## Ca3EuBr8 (R-3m)
r2SCAN+rVV10 results
onset of opposite-spin states below the top of the valence band: 3.45 eV
absolute difference between majority- and minority-spin CBM energies: 0.53 eV

## Ni3GeS4 (C2)
r2SCAN shifted to the HSE06 gap results
long-wavelength limit of the optical refractive index n_∞: 4.51
ion-clamped dielectric constant: 20.4
real part of the complex refractive index at 589 nm: 2.53
optical anisotropy Δn in the long-wavelength limit: 0.558
birefringence value (Δn) at λ = 589 nm: 1.339
photon energy at which the direct absorption coefficient reaches 1 μm⁻¹: 1.06 eV